[r2SCAN+rVV10] cubic CaTe(100)/tetragonal SnO2(100) interface: work of separation = 0.621 J/m^2, smallest cross-interface atomic separation = 2.33 angstrom, interface dipole Δ = -1.10 eV